Simulation summary

| Crystal | Symmetry | Method | Remark | Result |
|---|---|---|---|---|
| ScHfAu2 | No. 123 | r²SCAN | - | cell volume V 77.56 Å³; number of atoms in the cell 4 |
| VHg5Ag2 | I4/mmm | PET-OMat-S (machine-learned potential) | - | cell volume V 331.4 Å³; number of formula units Z 2 |
| CaAg2Ga | R-3m | HSE06 | - | cell volume V (hexagonal axes) 269.4 Å³; number of atoms in the cell 12; volume per atom 22.45 Å³ |
| MoSn2S2Se4 | No. 12 | rev-vdW-DF2 | - | cell volume V (Z = 2) 421.2 Å³ |
| BaHg3Cd8S12 | No. 1 | HSEsol | - | cell volume V 618.5 Å³; number of atoms in the cell 24; volume per atom 25.77 Å³ |
| BaYAgSTe2 | No. 63 | r²SCAN | - | cell volume V (Z = 4) 710.5 Å³ |
| Sb6Se6Te2S | Cm | HSE06+D3 | - | cell volume V 840.5 Å³; number of atoms in the cell 30 |
| Mg2Ga2Al3 | C2/m | r²SCAN | - | cell volume V (Z = 2) 254.2 Å³; volume per atom 18.16 Å³ |
| In2Ga3Sb5 | No. 8 | HSE06 | - | cell volume V 625.4 Å³; number of formula units Z 2; volume per atom 31.27 Å³ |
| CdSnZn2O4 | No. 10 | r²SCAN | - | cell volume V 97.17 Å³; number of formula units Z 1; volume per atom 12.15 Å³ |
| zinc sulfide | No. 194 | LDA | - | cell volume V 62.37 Å³; number of atoms in the cell 4 |
| Cs10Rb2TiPb5Sn3S4 | No. 11 | r²SCAN+rVV10 | - | cell volume V 2170 Å³; number of formula units Z 2 |
| VNi2Al | No. 123 | PET-OMat-S (machine-learned potential) | - | cell volume V 47.84 Å³; number of formula units Z 1 |
| MgPdGa | No. 107 | r²SCAN | - | cell volume V (Z = 2) 95.07 Å³ |
| NiAs-type molybdenum mononitride | - | PBEsol | - | cell volume V (Z = 2) 39.08 Å³ |
| Sc9Al3SO2 | P-3m1 | SevenNet-l3i5 (machine-learned potential) | - | cell volume V 281.5 Å³; number of formula units Z 1; volume per atom 18.76 Å³ |
| rubidium hexafluoroarsenate | No. 148 | CHGNet 0.3.0 (machine-learned potential) | doubtful | cell volume V (hexagonal axes) 401.5 Å³; number of atoms in the cell 24 |
| 3R-WS2 | R3m | SevenNet-0+D3(BJ) (machine-learned potential) | - | cell volume V (hexagonal axes) 156.6 Å³; number of atoms in the cell 9 |
| rock-salt magnesium sulfide | No. 225 | PBE | - | cell volume V 143.0 Å³; number of atoms in the cell 8; volume per atom 17.88 Å³ |
| TiGe3 | No. 63 | rVV10 | - | cell volume V (Z = 4) 283.0 Å³ |
| trigonal tellurium | No. 152 | LDA | - | cell volume V 93.22 Å³; number of atoms in the cell 3 |
| platinum disulfide | No. 164 | LDA | - | cell volume V 49.49 Å³; number of formula units Z 1 |
| WMoRh2 | P4/mmm | PET-OMat-S (machine-learned potential) | - | cell volume V (4 atoms) 59.41 Å³ |
| GaAl5As6 | No. 21 | PET-OMAD-S (machine-learned potential) | - | cell volume V 549.1 Å³; number of formula units Z 2 |